Calculated properties

| Formula | Symmetry | System | experimental value | Functional | Remark | Result |
|---|---|---|---|---|---|---|
| Ru4Co5Ni | P-6m2 | - | - | MS-B86bl | doubtful: it includes the strain energy of another functional's geometry | formation energy 0.12 eV per atom |
| CsBaHgBi | F-43m | - | - | TM | - | hole mass (harmonic mean over directions) 0.330 m_e |
| Sr3As2 | Pnma | electrons | - | r2SCAN with spin–orbit coupling | - | highest power factor over relaxation time (with a coefficient of at least 100 microvolt per K, 300 K) 9.0 ×10¹⁰ W/(m K² s) |
| lanthanum oxytelluride | I4/mmm | at T = 600 K | - | r²SCAN | - | frequency below which heat is carried (50%) 65 cm-1; frequency below which heat is carried (90%) 339 cm-1 |
| Bi on InAlP2(001) | - | - | - | r2SCAN with HSE06 band edges | this method failed a lab check: a barrier's change between two contacts on one III–V crystal; this method failed a lab check: a barrier's change between two nitrides or other such compounds on Si or Ge | electron barrier 1.16 eV; hole barrier 1.07 eV |
| Mg6ZnIn2 | P-62m | - | - | r²SCAN | - | states at the Fermi level per eV per atom of its element (Zn 3d) 0.005; states at the Fermi level per eV per atom of its element (In 5s) 0.076; states at the Fermi level per eV per atom of its element (In 5p) 0.72 |
| NiB(110) (Cmcm)/K2O(111) (Fm-3m) | - | - | - | r2SCAN+rVV10 | - | shortest distance across 3.05 Å; interface dipole 2.73 eV |
| MgScMoO4 | Imma | at T = 600 K | - | r2SCAN+U | - | frequency below which heat is carried (50%) 72 cm-1; frequency below which heat is carried (90%) 171 cm-1 |
| chalcopyrite zinc silicon diphosphide | I-42d | - | band gap 2.15 eV (chalcopyrite, single crystal, 77 K, pseudodirect, lowest of three valence bands, polarized optical absorption) | DD-r2SCANH with spin-orbit coupling | - | computed band gap 2.06 eV |
| K3AmF8 | I4/mmm | - | - | r2SCAN shifted to the HSE06 gap | - | refractive index at 589 nm (across c) 1.62; refractive index at 589 nm (along c) 1.65 |
| Cr4Al13Ge4 | F-43m | - | - | r²SCAN | - | log moment slope with log volume 2.27; hydrostatic bulk modulus 112 GPa |
| AlCrMoO6 | P4_2nm | - | - | r2SCAN+U | - | vibrational free energy (50 K) 80 meV/atom; vibrational free energy (100 K) 79 meV/atom; vibrational free energy (200 K) 74 meV/atom; vibrational free energy (298 K) 63 meV/atom; vibrational free energy (600 K) -4 meV/atom; vibrational free energy (1000 K) -148 meV/atom |
| CaYNi10 | Pmmm | - | - | r²SCAN | - | mean Bader charge (Ca) 1.35 e; mean Bader charge (Y) 1.74 e; mean Bader charge (Ni) -0.31 e |
| HfAl2Ge | I4/mmm | - | - | r²SCAN | - | electrons per atom (filled shells, Hf 5d) 3.5; band centre from the Fermi level (filled shells, Hf 5d) -3.01 eV; electrons per atom (filled shells, Al 3p) 2.1; band centre from the Fermi level (filled shells, Al 3p) -4.23 eV; electrons per atom (filled shells, Ge 4s) 1.3; band centre from the Fermi level (filled shells, Ge 4s) -9.13 eV |
| CsLiLa2S4 | Cmcm | - | - | r2SCAN+rVV10 | - | electron effective mass 0.77 electron masses |
| YWB4 | Pbam | - | - | HSE06 with spin–orbit coupling | - | undoped conductivity over relaxation time (c, 300 K) 0.0020 ×10¹⁸ per Ω m s; undoped conductivity over relaxation time (c, 600 K) 0.40 ×10¹⁸ per Ω m s; undoped conductivity over relaxation time (c, 900 K) 2.8 ×10¹⁸ per Ω m s |